Simulation summary

ML MoSSe (S side down)/Co(10-10) interface | r²SCAN+rVV10 with HSE06 band edges (remark: this method failed a lab check: a barrier's change between two contacts, against spectra) | Schottky barrier Φ_n: 0.564 eV | Schottky barrier Φ_p: 1.383 eV
monolayer ZrS2 on NbS2 | r²SCAN+rVV10 with HSE06 band edges (remark: this method failed a lab check: a barrier's change between two contacts, against spectra) | Schottky barrier Φ_n: 1.132 eV | Schottky barrier Φ_p: 0.855 eV
Fm-3m Ag(110)/R-3c Al2O3(01-12) interface, lattice match 2 | r²SCAN+rVV10 with HSE06 band edges (remark: this method failed a lab check: a barrier's change between two metals on one substrate) | Schottky barrier Φ_n: 3.61 eV | Schottky barrier Φ_p: 4.58 eV [experiment: Ag on Al2O3: Schottky barrier for electrons = 2.71 eV (film, 77 K, 2.5 nm thermally grown AlOx tunnel barrier, Fowler-Nordheim tunnelling onset)]
Fm-3m NbN(100) on R-3m B6As(10-11) | r²SCAN+rVV10 with HSE06 band edges (remark: this method failed a lab check: a barrier's change between two metals on one substrate) | Schottky barrier Φ_n: 1.59 eV | Schottky barrier Φ_p: 1.80 eV
Pmmn Cu3Sn(100)/Pnnm FeP2(010) interface | r²SCAN+rVV10 with HSE06 band edges (remark: this method failed a lab check: a barrier's change between two metals on one substrate) | Schottky barrier Φ_n: 0.321 eV | Schottky barrier Φ_p: 1.29 eV
P4/mmm Ba2Nb5O9(001)/Fd-3m C(111) interface, lattice match 2 | r²SCAN+rVV10 with HSE06 band edges (remark: this method failed a lab check: a barrier's change between two metals on one substrate) | Schottky barrier Φ_n: 3.78 eV | Schottky barrier Φ_p: 1.52 eV
Ru2Si on 3C-SiC(110) | r²SCAN with HSE06 band edges (remark: this method failed its lab check) | Schottky barrier Φ_n: 0.76 eV | Schottky barrier Φ_p: 1.46 eV
Cmcm BaPd(010)/P-4m2 InGaAs2(100) [zincblende (110)] interface | r²SCAN+rVV10 with HSE06 band edges (remark: this method failed a lab check: a barrier's change between two metals on one substrate) | Schottky barrier Φ_n: -0.0588 eV | Schottky barrier Φ_p: 0.618 eV
Fm-3m TaN(100) on P4/nmm LaOCl(001) | r²SCAN+rVV10 with HSE06 band edges (remark: this method failed a lab check: a barrier's change between two metals on one substrate) | Schottky barrier Φ_n: 0.623 eV | Schottky barrier Φ_p: 4.98 eV
P63/mmc Co(0001) on P-3m1 MgO2H2(0001) | r²SCAN+rVV10 with HSE06 band edges (remark: this method failed a lab check: a barrier's change between two metals on one substrate) | Schottky barrier Φ_n: 5.20 eV | Schottky barrier Φ_p: 1.34 eV
Ag3Sn/ZnO(10-10) | r²SCAN with HSE06 band edges (remark: this method failed its lab check) | Schottky barrier Φ_n: 0.03 eV | Schottky barrier Φ_p: 2.47 eV
ZrIr2/AlN(10-10) | r²SCAN with HSE06 band edges (remark: this method failed its lab check) | Schottky barrier Φ_n: 3.32 eV | Schottky barrier Φ_p: 2.28 eV
P63/mmc Ti2AlN(0001)/F-43m AlP(111)A interface | r²SCAN+rVV10 with HSE06 band edges (remark: this method failed a lab check: a barrier's change between two metals on one substrate) | Schottky barrier Φ_n: 0.605 eV | Schottky barrier Φ_p: 1.66 eV
Pm-3m Ti3InN(110) on I-42d ZnGeAs2(101) | r²SCAN+rVV10 with HSE06 band edges (remark: this method failed a lab check: a barrier's change between two metals on one substrate) | Schottky barrier Φ_n: 0.75 eV | Schottky barrier Φ_p: 0.27 eV
Fm-3m Co2FeAl(110)/P-42m AgIn5Se8(001) interface | r²SCAN+rVV10 with HSE06 band edges (remark: this method failed a lab check: a barrier's change between two metals on one substrate) | Schottky barrier Φ_n: 0.491 eV | Schottky barrier Φ_p: 0.690 eV
I41/amd Mo2N(001) on Fm-3m CoO(100) | r²SCAN+rVV10 with HSE06 band edges (remark: this method failed a lab check: a barrier's change between two metals on one substrate) | Schottky barrier Φ_n: 1.60 eV | Schottky barrier Φ_p: 2.02 eV